alpha-ZrNI (Pmmn) | derived from perturbation theory for the dielectric response (r²SCAN) | in-plane birefringence: 0.275
monoclinic As1 P1 S3 (C2) | derived from perturbation theory for the dielectric response (r²SCAN) | in-plane birefringence: 0.285
monoclinic Br3 Cl2 O4 Y1 (C2/m) | derived from perturbation theory for the dielectric response (r²SCAN) | in-plane birefringence: 0.408